Computed values

- otavite (cadmium carbonate): optB88-vdW volume of the unit cell (hexagonal axes) 353.2 Å³, number of atoms in the cell 30, volume per atom 11.78 Å³
- MgZrSb<sub>2</sub> [P-3m1]: PET-OMat-S (machine-learned potential) cell volume (Z = 1) 103.4 Å³
- ZnCN2 [R-3m]: DFT (r2SCAN) unit cell volume (hexagonal axes, Z = 3) 127.1 Å³, volume per atom 10.59 Å³
- Y<sub>3</sub>GeO<sub>5</sub>(OH)<sub>3</sub> [P2<sub>1</sub>/m]: DFT (r2SCAN) unit-cell volume 319.8 Å³, number of atoms in the cell 30, volume per atom 10.66 Å³
- K<sub>3</sub>AuO (potassium auride oxide) [Pm-3m]: DFT (r2SCAN) volume of the unit cell (Z = 1) 142.4 Å³, volume per atom 28.48 Å³
- CuNiO<sub>2</sub> [C2/m]: r2SCAN+U conventional cell volume 152.2 Å³, number of formula units Z 4
- TlCrCl<sub>3</sub> [C2/c]: DFT (r2SCAN) unit cell volume 520.8 Å³, number of formula units Z 4
- In<sub>4</sub>NSb<sub>3</sub> [Cm]: PET-MAD-S 1.6 (machine-learned potential) conventional cell volume 463.5 Å³, number of formula units Z 2
- K2LiSnF6 [R-3m]: DFT (r2SCAN) volume of the unit cell (hexagonal axes, 60 atoms) 963.0 Å³
- RePd<sub>5</sub> [Cmmm]: r2SCAN+rVV10 unit-cell volume 174.9 Å³, number of atoms in the cell 12, volume per atom 14.57 Å³
- HgPbS<sub>2</sub> [Cm]: DFT (PBEsol) conventional cell volume 450.4 Å³, number of formula units Z 4
- beta-brass (CuZn) [Pm-3m]: DFT (r2SCAN) unit-cell volume 25.08 Å³, number of atoms in the cell 2
- Sc<sub>10</sub>Bi<sub>5</sub>Sb<sub>3</sub>Te<sub>2</sub> [Amm2]: DFT (r2SCAN) conventional cell volume (Z = 2) 1054 Å³, volume per atom 26.36 Å³
- Li<sub>4</sub>SbVO<sub>6</sub> [C2]: DFT (PBE) cell volume 232.1 Å³, number of atoms in the cell 24
- C<sub>5</sub>H<sub>9</sub>LiO<sub>2</sub> [P2<sub>1</sub>/c]: r2SCAN+rVV10 unit cell volume (68 atoms) 572.6 Å³
- Bi<sub>3</sub>SbSe<sub>3</sub>Te<sub>3</sub> [Pm]: PBE+D3(BJ) cell volume V (Z = 1) 303.9 Å³
- FePO<sub>4</sub> (iron phosphate) [P1]: r2SCAN+U unit cell volume 331.0 Å³, number of atoms in the cell 18
- SrMgPH [P-6m2]: PET-OMat-S (machine-learned potential) (remark: doubtful: the cell's symmetry or starting geometry may have kept it from a lower structure) conventional cell volume 74.69 Å³, number of atoms in the cell 4, volume per atom 18.67 Å³
- tetragonal copper(I) iodide: r2SCAN+rVV10 cell volume (Z = 2) 104.4 Å³
- Li2Mn4CdP4 [Pm]: DFT (r2SCAN) unit cell volume 201.1 Å³, number of atoms in the cell 11
- Ag<sub>3</sub>VS<sub>3</sub>Se [R3m]: DFT (PBEsol) unit cell volume (hexagonal axes) 616.1 Å³, number of atoms in the cell 24
- AgNiP [F-43m]: DFT (LDA) cell volume 170.1 Å³, number of atoms in the cell 12
- ScPb [Cmcm]: r2SCAN+SOC unit cell volume (Z = 4) 200.1 Å³
- Ag<sub>15</sub>ZnIn<sub>4</sub> [P4/mmm]: DFT (r2SCAN) conventional cell volume (Z = 1) 359.8 Å³, volume per atom 17.99 Å³
- CuTiF<sub>6</sub> (copper(II) hexafluorotitanate) [P-1]: DFT (r2SCAN) unit cell volume 101.1 Å³, number of atoms in the cell 8
- TaN (tantalum nitride) [P6<sub>3</sub>/mmc]: PET-OMat-S (machine-learned potential) volume of the unit cell 43.00 Å³, number of atoms in the cell 4
- WGeSi [I4mm]: LAK unit cell volume (Z = 2) 86.43 Å³
- LaAl<sub>2</sub>BO<sub>6</sub> [R32]: DFT (PBE) conventional cell volume (hexagonal axes) 309.7 Å³, number of atoms in the cell 30, volume per atom 10.32 Å³
- Ti2Ru3Ga [P4/mmm]: PET-OMat-S (machine-learned potential) volume of the unit cell (Z = 1) 86.23 Å³
- Mo<sub>2</sub>IrNi [P4/mmm]: PET-OMat-S (machine-learned potential) unit cell volume (4 atoms) 56.26 Å³
- LiAg<sub>2</sub>Si [Fm-3m]: DFT (r2SCAN) conventional cell volume (16 atoms) 242.3 Å³
- Mn<sub>3</sub>ReO<sub>6</sub> [P-1]: PBE+U volume of the conventional unit cell 228.6 Å³, number of atoms in the cell 20